Computed values

We ran r2SCAN+U on Co2 O3 Te1 [C2/c] and found that its isochoric heat capacity (50 K) is 28.8 J/(mol K), its isochoric heat capacity (100 K) is 61.8 J/(mol K), its isochoric heat capacity (200 K) is 103.2 J/(mol K), its isochoric heat capacity (298 K) is 123.0 J/(mol K), its isochoric heat capacity (600 K) is 141.6 J/(mol K) and its isochoric heat capacity (1000 K) is 146.4 J/(mol K).

We ran r²SCAN on Hf1 Nb4 Ta5 [P4/mmm] and found that its energy above hull is 42 meV/atom, its cohesive energy is 7.15 eV/atom, its states at Fermi level is 1.32 per eV per atom, its unenhanced Sommerfeld coefficient is 31.2 mJ/(mol K²), its density is 13.09 g/cm³ and its formation energy with spin-orbit coupling is 0.035 eV/atom.

When Zr5Si3N [P63/mcm] is calculated with r2SCAN, harmonic, at constant volume, the harmonic heat capacity at 298 K by r2SCAN is 197.1 J/(mol K).

When Ni4 Sc1 Sn1 [F-43m] is calculated with r²SCAN, the energy above hull is 0.0 meV/atom, the cohesive energy is 4.70 eV/atom, the states at Fermi level is 0.72 per eV per atom, the unenhanced Sommerfeld coefficient is 10.20 mJ/(mol K²), the density is 8.28 g/cm³ and the formation energy with spin-orbit coupling is -0.378 eV/atom.

When Cr2 Fe1 Ga1 N1 [P4/mmm] is calculated with r²SCAN, the energy above hull is 186 meV/atom, the cohesive energy is 4.08 eV/atom, the states at Fermi level is 0.56 per eV per atom, the unenhanced Sommerfeld coefficient is 6.60 mJ/(mol K²) and the density is 6.70 g/cm³.

When Ag2 Al3 Ni1 Sc2 Zr1 [Amm2] is calculated with r²SCAN, the energy above hull is 55 meV/atom, the cohesive energy is 4.35 eV/atom, the states at Fermi level is 0.58 per eV per atom, the unenhanced Sommerfeld coefficient is 12.24 mJ/(mol K²) and the density is 5.57 g/cm³.

When Cu1 Ru1 Sc2 [Fm-3m] is calculated with r²SCAN, the energy above hull is 15 meV/atom, the cohesive energy is 5.04 eV/atom, the states at Fermi level is 0.56 per eV per atom, the unenhanced Sommerfeld coefficient is 5.24 mJ/(mol K²) and the density is 6.39 g/cm³.

When Mo1 Ru1 V1 [P4/nmm] is calculated with r²SCAN, the energy above hull is 85 meV/atom, the cohesive energy is 5.68 eV/atom, the states at Fermi level is 0.66 per eV per atom, the unenhanced Sommerfeld coefficient is 4.68 mJ/(mol K²) and the density is 9.66 g/cm³.

We ran PET-OMAD-S (machine-learned potential) on D022-TiGa3 [I4/mmm] and found that its entropy at 298.15 K is 132.24 J/(mol K).

We ran PBEsol on RuGa2 [I4/mmm] and found that its entropy at 298.15 K is 92.10 J/(mol K).

We ran r²SCAN on Ti3Rh4Cu [R-3m] and found that its energy above hull is 0.0 meV/atom, its cohesive energy is 5.72 eV/atom, its states at Fermi level is 0.64 per eV per atom, its unenhanced Sommerfeld coefficient is 12.08 mJ/(mol K²) and its density is 9.08 g/cm³.

When Ac1 O6 Rh1 Ru1 [P312] is calculated with r²SCAN, the energy above hull is 23 meV/atom, the cohesive energy is 5.39 eV/atom, the states at Fermi level is 0.15 per eV per atom, the unenhanced Sommerfeld coefficient is 3.06 mJ/(mol K²), the density is 6.97 g/cm³ and the formation energy with spin-orbit coupling is -1.805 eV/atom.

We ran r²SCAN on Co6 P5 Sc3 [Pmmn] and found that its energy above hull is 48 meV/atom, its cohesive energy is 5.04 eV/atom, its states at Fermi level is 0.51 per eV per atom, its unenhanced Sommerfeld coefficient is 16.7 mJ/(mol K²) and its density is 5.97 g/cm³.

We ran PBEsol+DMFT on Co4 Ni4 Pd1 Pt4 [I4/m] and found that its electronic heat capacity coefficient γ is 229.1 mJ/(mol K²).

When CuAu-ordered InGaP2 is calculated with r²SCAN, the volume at 300 K is 23.05 Å³/atom, the density at 300 K is 4.44 g/cm³, the static bulk modulus is 77 GPa, the bulk modulus at 0 K is 75 GPa, the bulk modulus at 300 K is 75 GPa and the heat capacity at constant pressure at 300 K is 89.2 J/(mol K).

When Ga3 Pt1 Y3 [C2/m] is calculated with r²SCAN, the energy above hull is 14 meV/atom, the cohesive energy is 4.73 eV/atom, the states at Fermi level is 0.47 per eV per atom, the unenhanced Sommerfeld coefficient is 7.70 mJ/(mol K²), the density is 7.21 g/cm³ and the formation energy with spin-orbit coupling is -0.936 eV/atom.

When Ni2 Pd2 Sb4 Zr3 [Pm] is calculated with r²SCAN, the energy above hull is 108 meV/atom, the cohesive energy is 4.74 eV/atom, the states at Fermi level is 0.29 per eV per atom, the unenhanced Sommerfeld coefficient is 7.5 mJ/(mol K²), the density is 8.22 g/cm³ and the formation energy with spin-orbit coupling is -0.670 eV/atom.

When C2 O1 Zr8 [C2/m] is calculated with r²SCAN, the energy above hull is 62 meV/atom, the cohesive energy is 6.68 eV/atom, the states at Fermi level is 0.48 per eV per atom, the unenhanced Sommerfeld coefficient is 12.3 mJ/(mol K²) and the density is 6.40 g/cm³.

When As2 Ni1 Ti6 [P-62m] is calculated with PBEsol+DMFT, the electronic heat capacity coefficient γ is 24.237 mJ/(mol K²).

When Rb2CoI5 [I4mm] is calculated with r2SCAN+U+rVV10, the energy above hull is 103 meV/atom, the states at Fermi level is 0.09 per eV per atom, the unenhanced Sommerfeld coefficient is 1.76 mJ/(mol K²), the density is 4.28 g/cm³ and the formation energy with spin-orbit coupling is -0.882 eV/atom.

We ran r²SCAN on Ge4 Ni4 Sc5 Si2 [Immm] and found that its energy above hull is 49 meV/atom, its cohesive energy is 5.06 eV/atom, its states at Fermi level is 0.32 per eV per atom, its unenhanced Sommerfeld coefficient is 11.4 mJ/(mol K²) and its density is 5.63 g/cm³.

When Cr2 Si1 V1 [Ama2] is calculated with r²SCAN, the energy above hull is 23 meV/atom, the cohesive energy is 4.40 eV/atom, the states at Fermi level is 0.56 per eV per atom, the unenhanced Sommerfeld coefficient is 5.28 mJ/(mol K²) and the density is 6.46 g/cm³.

We ran r2SCAN+rVV10 on a-GeTeSe (atomic ratio Ge:Te:Se = 28:23:49) (remark: a learned potential made the glass) and found that its vibrational entropy at 300 K is 5.09 k_B per atom and its zero-point energy is 25.9 meV/atom.

We ran r²SCAN on Ag1 Pd3 S4 [P42/m] and found that its energy above hull is 23 meV/atom, its cohesive energy is 3.73 eV/atom, its states at Fermi level is 0.27 per eV per atom, its unenhanced Sommerfeld coefficient is 5.12 mJ/(mol K²) and its density is 6.30 g/cm³.